PBEsol gives C6TiV2Zr3 (space group P3m1) (lattice fixed to that of Ta3TiV2C6) a density of states within about 0.4 eV of the Fermi level of 0.332 states/eV per atom.